Calculated properties

1. Al2B4N5P [#146], 2D form, 1-layer: HSE12s calculated lowest direct band-gap energy E_dir 2.994 eV